DFT results

At the r2SCAN+DMFT at 600 K level, MoNbSrKO6 (Fddd, No. 70) (double counting: following, bands: r2scan, kelvin: 600) shows a magnetic ions' share of the states at the poorer edge of the gap by DMFT, taken as 0 if there is no gap or a wide band sets it of 0.00 %. According to r2SCAN+rVV10, Te17Se12 (P1, No. 1) has an electron mass (at 20° from the normal to the ac plane) of 1.2 m_e, an electron mass (at 6° from c) of 1.7 m_e and an electron mass (at 19° from a) of 3.9 m_e. At the DFT-r2SCAN level, TiMnFe (Imma) shows a nearest neighbours (Fe–Fe) of 2.38 Å, a nearest neighbours (Mn–Fe) of 2.42 Å and a nearest neighbours (Ti–Mn) of 2.82 Å. At the r2SCAN+U level, Mn3Cr2VP6O24 (P1, No. 1) shows a magnetisation of 0.11 T. According to MACE-MPA-0 (machine-learned potential), Ni2CoFe (P4/mmm, No. 123) has an elastic constant C44 of 128.5 GPa, a Poisson's ratio (Hill average) of 0.288, a longitudinal speed of sound in a polycrystal of 6.192 km/s, a transverse speed of sound in a polycrystal of 3.376 km/s and an elastic Debye temperature of 500.9 K. At the strained cells' levels (r2SCAN, without spin-orbit coupling) level, MgB4 (Pnma) shows a holes' deformation potential of 1.7 eV. According to DFT-r2SCAN, Sm3FeAlS7 (P63) has a net moment without 4f moments of 0.00 μB per formula unit. At the r2SCAN + SOC level, ordered RuSb0.5As1.5 (Pm, No. 6) (remark: The undoped crystal's own electrons and holes change the coefficient by 10 μV/K or more up to 10¹⁹ per cm³ at 600 K and up to 10²⁰ at 900 K, and the second set's often at heavier doping and lower temperature too. Those values hang on the gap, and on giving electrons and holes the same relaxation time. r2SCAN usually makes a gap too narrow. HSE06 gives these bands a gap of 0.64 eV) shows a undoped conductivity over relaxation time (third, 300 K) of 0.0054 ×10¹⁸ per Ω m s, a undoped conductivity over relaxation time (third, 600 K) of 0.40 ×10¹⁸ per Ω m s and a undoped conductivity over relaxation time (third, 900 K) of 2.3 ×10¹⁸ per Ω m s. At the DFT-r2SCAN level, AlCo2Ge (P4/mmm, No. 123) (remark: metallic, and in good metals electrons carry most of the heat) shows a bulk over shear modulus of 2.01, a longitudinal sound speed of 6.43 km/s, a transverse sound speed of 3.52 km/s, a mean sound speed of 3.92 km/s, a Debye temperature of 517 K and a minimum lattice thermal conductivity of 1.5 W/(m K). According to r2SCAN+rVV10 with HSE06 band edges, an O-for-Te substitution (O_Te) in Ba2Ge2Te5 (Pna2_1, No. 33) (site 4a: 0.06 0.68 0.95) has an emission width at 300 K (hole capture at charge -2) of 0.37 eV. According to r2SCAN+rVV10, tetragonal Zr2Ni(211) on cubic Mg2Sn(110) has a shortest distance across of 2.54 Å and an interface dipole of 0.00 eV. At the PET-OMat-S (machine-learned potential) level, NiPd9Sb2 (P4/mmm, No. 123) shows a bulk modulus of 149 GPa. At the DFT-r2SCAN level, PtMg (R-3m, No. 166) shows a volume of 16 Å³/atom. At the DFT-r2SCAN level, Zr2C (dizirconium carbide) (P4_2/mnm, No. 136) shows a mean Bader charge (Zr) of 1.21 e and a mean Bader charge (C) of -2.42 e. According to r2SCAN+U, Ti2MgSi4O12 (P1, No. 1) has a mean electron effective mass of 29.00 m_e. At the r2SCAN with HSE06 band edges level, Ge on Te's site in MgGeTeO6 (P-31c) (in equilibrium with the phases into which the crystal would decompose) (remark: further charges may be stable) shows a formation energy with Fermi level in mid gap of 2.85 eV.